Computed values

At the MS-PBEl level, C12H24N2Te2 (space group #2) (remark: doubtful: it includes the strain energy of another functional's geometry) shows a formation energy of -0.10 eV per atom. According to DFT (LDA), Li8SnGeO8 (space group Amm2) (remark: doubtful: it includes the strain energy of another functional's geometry) has a formation energy of -2.15 eV per atom. At the DFT (r2SCAN) level, Cu10Sb3 (space group P63/m) shows a formation energy of 0.09 eV per atom. At the DFT (r2SCAN) level, NbBiBa2O6 (space group #148) shows a formation energy of -2.69 eV per atom.